Simulation summary

SbTaC2 (space group P63mc) by r²SCAN+D3(BJ) => unit cell volume 147.5 Å³, number of formula units Z 2
ZrO2 (space group Pnma) by DFT (r2SCAN) => cell volume V (Z = 4) 254.7 Å³, volume per atom 21.23 Å³
Mg2Hg3S5 (space group R-3m) by DFT (r2SCAN) => conventional cell volume (hexagonal axes) 592.9 Å³, number of formula units Z 3
MgH2WO5 (space group P-1) by PET-OMAD-S (machine-learned potential) => unit cell volume (18 atoms) 213.7 Å³
Ga3AlNSb3 (space group P3m1) by DFT-PBE => volume of the unit cell 204.4 Å³, number of formula units Z 1
EuSnO2Cl2 (space group P4mm) by DFT-PBEsol => unit-cell volume 102.6 Å³, number of formula units Z 1
MgY2O4 (space group I4/mmm) by DFT-PBEsol => unit cell volume (14 atoms) 165.0 Å³
In4NAs3 (space group Amm2) by DFT-PBEsol => unit cell volume (16 atoms) 392.4 Å³
InSbSnS (space group R3m) by PET-MAD-S 1.6 (machine-learned potential) => volume of the conventional unit cell (hexagonal axes) 370.3 Å³, number of atoms in the cell 12
Zr3Ti3Sn2Ga (space group P-62m) by HISS+SOC => cell volume V (Z = 1) 178.3 Å³
zinc-blende InSb (space group F-43m) by DFT-PBEsol => cell volume V (8 atoms) 277.1 Å³, volume per atom 34.63 Å³
VMoO5 (space group P4/n) by hybrid DFT (HSE06) => volume of the conventional unit cell (14 atoms) 205.2 Å³
Ca2InCl5 (space group Cmcm) by r²SCAN+rVV10 => unit cell volume (Z = 4) 912.6 Å³
WMoIrO9 (space group P4mm) by DFT-PBEsol => volume of the conventional unit cell 160.9 Å³, number of atoms in the cell 12, volume per atom 13.41 Å³
SrLaO4 (space group Cm) by PET-MAD-S 1.6 (machine-learned potential) => unit cell volume 192.9 Å³, number of formula units Z 2
Pb6SSe4Te (space group P3m1) by DFT-PBEsol => unit cell volume (Z = 1) 344.5 Å³